* Mn$_{8}$CoNiPt$_{6}$ in Cmmm: r2SCAN meta-GGA maximum atomic magnetic moment μ$_{max}$ 4.02 μ_B, saturation magnetization 0.03 T, magnitude of the spin polarisation P at the Fermi energy 73 %, magnetic energy difference ΔE = E$_{other}$ − E$_{FM}$ (lowest-energy other order) -69 meV per magnetic atom
* EuY$_{2}$O$_{4}$ in Fd-3m: r2SCAN+rVV10 maximum atomic magnetic moment μ$_{max}$ 6.58 μ_B, saturation magnetization 0.00 T, magnetic energy difference ΔE = E$_{other}$ − E$_{FM}$ (lowest-energy other order) -4 meV per magnetic atom
* copper aluminate (CuAl$_{2}$O$_{4}$) in I4$_{1}$/amd: HSE06 hybrid DFT maximum atomic magnetic moment μ$_{max}$ 0.79 μ_B, saturation magnetization 0.00 T, magnetic energy difference ΔE = E$_{other}$ − E$_{FM}$ (lowest-energy other order) -2 meV per magnetic atom
* La$_{5}$Pt$_{2}$ in C2/c: r2SCAN meta-GGA (remark: the magnetic order is undecided) maximum atomic magnetic moment μ$_{max}$ 0.05 μ_B, saturation magnetization 0.03 T, magnitude of the spin polarisation P at the Fermi energy 10 %
* LiFe$_{2}$I$_{6}$ in C2/c: r2SCAN meta-GGA maximum atomic magnetic moment μ$_{max}$ 3.60 μ_B, saturation magnetization 0.00 T, magnetic energy difference ΔE = E$_{other}$ − E$_{FM}$ (lowest-energy other order) -10 meV per magnetic atom
* Fe2AlVO6 in Pna21: r2SCAN+U maximum atomic magnetic moment μ$_{max}$ 3.88 μ_B, saturation magnetization 0.00 T, magnetic energy difference ΔE = E$_{other}$ − E$_{FM}$ (lowest-energy other order) -153 meV per magnetic atom
* ScZrFe4 in F-43m: r2SCAN meta-GGA maximum atomic magnetic moment μ$_{max}$ 2.51 μ_B, saturation magnetization 0.92 T, magnitude of the spin polarisation P at the Fermi energy 19 %, magnetic energy difference ΔE = E$_{other}$ − E$_{FM}$ (lowest-energy other order) 177 meV per magnetic atom
* MnGaAl$_{2}$ in P4$_{2}$/mnm: r2SCAN meta-GGA maximum atomic magnetic moment μ$_{max}$ 1.83 μ_B, saturation magnetization 0.00 T, magnitude of the spin polarisation P at the Fermi energy 0.00 %, magnetic energy difference ΔE = E$_{other}$ − E$_{FM}$ (lowest-energy other order) -23 meV per magnetic atom
* gamma′-Fe4N in Pm-3m: r2SCAN meta-GGA maximum atomic magnetic moment μ$_{max}$ 3.12 μ_B, saturation magnetization 2.33 T, magnitude of the spin polarisation P at the Fermi energy 60 %, magnetic energy difference ΔE = E$_{other}$ − E$_{FM}$ (lowest-energy other order) 272 meV per magnetic atom; vs measured: ordered moment = 2 μB (for Fe, face-centre site next to N, approximate), saturation magnetisation = 1.8 T (γ')
* Ti$_{2}$MnCo$_{3}$ in R-3m: r2SCAN meta-GGA maximum atomic magnetic moment μ$_{max}$ 2.80 μ_B, saturation magnetization 0.71 T, magnitude of the spin polarisation P at the Fermi energy 14 %, magnetic energy difference ΔE = E$_{other}$ − E$_{FM}$ (lowest-energy other order) 84 meV per magnetic atom
* Ag$_{4}$GaTa$_{3}$O$_{12}$ in R-3: r2SCAN meta-GGA maximum atomic magnetic moment μ$_{max}$ 0.32 μ_B, saturation magnetization 0.10 T, magnitude of the spin polarisation P at the Fermi energy 100 %, magnetic energy difference ΔE = E$_{other}$ − E$_{FM}$ (lowest-energy other order) 5 meV per magnetic atom
* NiMnHTeO$_{6}$ in P2$_{1}$: r2SCAN+U maximum atomic magnetic moment μ$_{max}$ 3.29 μ_B, saturation magnetization 0.00 T, magnetic energy difference ΔE = E$_{other}$ − E$_{FM}$ (lowest-energy other order) -6.9 meV per magnetic atom
* MnIr$_{2}$Al$_{3}$ in P-3m1: r2SCAN meta-GGA maximum atomic magnetic moment μ$_{max}$ 3.62 μ_B, saturation magnetization 0.00 T, magnitude of the spin polarisation P at the Fermi energy 0.00 %, magnetic energy difference ΔE = E$_{other}$ − E$_{FM}$ (lowest-energy other order) -65 meV per magnetic atom
* NaMnSi$_{2}$O$_{6}$ pyroxene: HSE06 hybrid DFT (remark: the magnetic order is undecided) maximum atomic magnetic moment μ$_{max}$ 3.31 μ_B, saturation magnetization 0.44 T, magnetic energy difference ΔE = E$_{other}$ − E$_{FM}$ (lowest-energy other order) 0.0 meV per magnetic atom
* Zr$_{6}$Al$_{2}$N in Fm-3m: r2SCAN meta-GGA (remark: the magnetic order is undecided) maximum atomic magnetic moment μ$_{max}$ 0.05 μ_B, saturation magnetization 0.06 T, magnitude of the spin polarisation P at the Fermi energy 49 %, magnetic energy difference ΔE = E$_{other}$ − E$_{FM}$ (lowest-energy other order) 1 meV per magnetic atom
* CoPtAl in Cmcm: r2SCAN meta-GGA maximum atomic magnetic moment μ$_{max}$ 1.75 μ_B, saturation magnetization 0.00 T, magnitude of the spin polarisation P at the Fermi energy 0.00 %, magnetic energy difference ΔE = E$_{other}$ − E$_{FM}$ (lowest-energy other order) -70 meV per magnetic atom